Computed values

We ran r²SCAN+U on La2CuFeO6 in P21/c and found that its electron mass (along b) is 1.1 m_e, its electron mass (along a) is 1.3 m_e and its electron mass (normal to the ab plane) is 2.0 m_e. We ran r²SCAN shifted to the HSE06 gap on CaHg2TeO6 in R-3 and found that its theoretical onset above band gap is 0.83 eV, its onset of direct absorption at 10 per μm is 3.55 eV, its direct absorption at 589 nm is 0.00 per μm and its efficiency of an ideal solar cell 0.5 μm thick by direct absorption is 3.1 %. We ran r2SCAN on tetragonal Ga2 Ru3 W1 in P4/mmm, tetragonal and found that its mean interband ε2 from 800 to 2500 nm is 19. We ran GAM on monoclinic Mo1 Ta4 Ti1 in C2/m, monoclinic (-1.5% [100] uniaxial strain) and found that its density of states within about 0.2 eV of the Fermi level is 1.242 states/eV per atom. When orthorhombic Cr1 Mg3 N4 in Pmn21, orthorhombic is calculated with r2SCAN, the largest shear thickness coupling k2 is 10.8 %, the largest clamped film e31f is 1.33 C/m² and the largest harvesting figure is 15.6 GPa. When rhombohedral O12 Sn1 V6 in R-3, rhombohedral is calculated with r2SCAN, the density is 5.39 g/cm³, the energy above competing phases is 69 meV/atom, the cohesive energy is 5.92 eV/atom and the states at Fermi level is 0.34 per eV per atom. We ran HSE06 + SOC on hole transport in orthorhombic As1 Ca2 Mg1 P1 in Cmc21, orthorhombic and found that its highest power factor over relaxation time (300 K) is 7.4 ×10¹⁰ W/(m K² s), its highest power factor over relaxation time (600 K) is 25 ×10¹⁰ W/(m K² s) and its highest power factor over relaxation time (900 K) is 43 ×10¹⁰ W/(m K² s). When cubic Mg3 Rh3 Si8 in F-43m, cubic is calculated with r2SCAN, the nearest neighbours (Rh–Si) is 2.40 Å, the nearest neighbours (Mg–Rh) is 2.83 Å and the nearest neighbours (Mg–Si) is 2.93 Å.